Within r2SCAN meta-GGA, ScRhO₃ (P2₁/c) is found to have an energy above hull of 2 meV/atom, a cohesive energy of 5.97 eV/atom and a density of 6.22 g/cm³.